Calculated properties

Lu2NiIn (Fm-3m, #225); DFT (r2SCAN); density ρ: 10.13 g cm⁻³; cohesive energy: 4.29 eV per atom; N(E_F): 0.43 per eV per atom
RaAcPt2 (R-3m); DFT (r2SCAN); density ρ: 10.89 g cm⁻³; cohesive energy: 5.07 eV per atom; N(E_F): 0.455 per eV per atom
MnNi4In (F-43m, #216); DFT (r2SCAN); density ρ: 8.80 g cm⁻³; formation energy with respect to competing phases: 77 meV atom⁻¹; cohesive energy: 4.17 eV per atom; N(E_F): 0.60 per eV per atom
rock-salt europium sulfide; DFT-PBE; density ρ: 6.10 g cm⁻³; formation energy with respect to competing phases: -478 meV atom⁻¹; cohesive energy: 4.68 eV per atom; N(E_F): 0.51 per eV per atom [measured: density = 5.75 g/cm³ (cubic, theoretical density), cohesive energy = 204.8 kcal/mol (298 K)]
OsTcCl6 (P-31m, #162); r²SCAN+rVV10; density ρ: 4.48 g cm⁻³; formation energy with respect to competing phases: 94 meV atom⁻¹; cohesive energy: 3.66 eV per atom
RbCuCoF6 (C2/c, #15); DFT (r2SCAN); density ρ: 4.02 g cm⁻³; formation energy with respect to competing phases: -2 meV atom⁻¹; cohesive energy: 3.94 eV per atom
face-centered cubic rhenium; DFT-PBEsol; density ρ: 21.18 g cm⁻³; mean nearest-neighbour (NN) spacing: 2.744 Å; lattice parameter a: 3.880 Å; ⟨d⟩ from the Re site to its 12 NNs: 2.744 Å [measured: Re (P63/mmc): density = 21.02 g/cm³ (given as specific gravity)]
fluorite-type lanthanum dihydride, biaxial ε_∥ = +1%, (001) plane; DFT-PBEsol; density ρ: 5.299 g cm⁻³; mean nearest-neighbour (NN) spacing: 2.430 Å; shortest La–neighbor distance in the first coordination shell: 2.430 Å; maximum distance from La to its first-shell neighbors: 2.430 Å; strain perpendicular to the (001) plane: -1.138 % [measured: unstrained LaH2 (fcc, Fm-3m): density = 5.14 g/cm³]
IrBi2 (Pnnm); DFT (r2SCAN); density ρ: 13.30 g cm⁻³; formation energy with respect to competing phases: 22 meV atom⁻¹; cohesive energy: 3.93 eV per atom; N(E_F): 0.39 per eV per atom
Eu2ZnTiO6 (R3, #146); DFT (r2SCAN); density ρ: 7.07 g cm⁻³; cohesive energy: 5.65 eV per atom
Ca2Rh3Si (P6_3/mmc, #194); DFT (r2SCAN); density ρ: 6.75 g cm⁻³; formation energy with respect to competing phases: 68 meV atom⁻¹; cohesive energy: 4.86 eV per atom; N(E_F): 0.66 per eV per atom
NaCuFe2O4 (C2, #5); DFT (r2SCAN); density ρ: 3.98 g cm⁻³; cohesive energy: 4.67 eV per atom
ordered Ba0.5Sr0.5O (P6_3/mmc, #194); DFT-PBE; density ρ: 5.57 g cm⁻³; formation energy with respect to competing phases: 18 meV atom⁻¹; cohesive energy: 5.04 eV per atom
NbMoO5 (P-1, #2); DFT (r2SCAN); density ρ: 4.73 g cm⁻³; formation energy with respect to competing phases: 41 meV atom⁻¹; cohesive energy: 6.21 eV per atom
LiMg3ScO5 (R3m); DFT (r2SCAN); density ρ: 3.41 g cm⁻³; formation energy with respect to competing phases: 99 meV atom⁻¹; cohesive energy: 5.48 eV per atom
SnBrF (Pnma); r²SCAN+rVV10; density ρ: 4.93 g cm⁻³; formation energy with respect to competing phases: 20 meV atom⁻¹; cohesive energy: 3.58 eV per atom
TlV5S8 (C2/m, #12); DFT-PBEsol; density ρ: 5.37 g cm⁻³; N(E_F): 0.61 per eV per atom [measured: TlV5S8 (C2): density = 4.9 g/cm³ (measured density)]
Lu3ScPd4 (Im-3m, #229); DFT-PBEsol; density ρ: 10.91 g cm⁻³; N(E_F): 0.56 per eV per atom
CaCoF6 (Fm-3m, #225); r²SCAN+U; density ρ: 2.73 g cm⁻³; formation energy with respect to competing phases: 27 meV atom⁻¹
Na3AgBr4 (Pm-3m, #221); DFT-PBEsol; density ρ: 4.154 g cm⁻³; mean nearest-neighbour (NN) spacing: 2.916 Å; lattice parameter a: 5.833 Å; average distance between Ag and its 6 nearest neighbours: 2.916 Å; average distance between Na and its 6 nearest neighbours: 2.916 Å
α-strontium phosphate (R-3m, #166); DFT (r2SCAN); density ρ: 4.52 g cm⁻³; formation energy with respect to competing phases: -48 meV atom⁻¹; cohesive energy: 5.85 eV per atom [measured: density = 4.53 g/cm³ (trigonal)]
Ca3CTe (Pm-3m); r²SCAN+rVV10; density ρ: 3.47 g cm⁻³; formation energy with respect to competing phases: 158 meV atom⁻¹; cohesive energy: 4.08 eV per atom; N(E_F): 0.11 per eV per atom
LaNb2O6 (Pmma, #51); DFT (r2SCAN); density ρ: 5.60 g cm⁻³; formation energy with respect to competing phases: 28 meV atom⁻¹; cohesive energy: 6.95 eV per atom; N(E_F): 0.32 per eV per atom
SrCrP (P4/nmm, #129); r²SCAN+rVV10; density ρ: 3.88 g cm⁻³; formation energy with respect to competing phases: 71 meV atom⁻¹; cohesive energy: 3.87 eV per atom; N(E_F): 0.41 per eV per atom